Computed values

r²SCAN run on Al₂Si₂S₅O (Cm, no. 8) finished: volume of the unit cell (Z = 2) = 351.5 Å³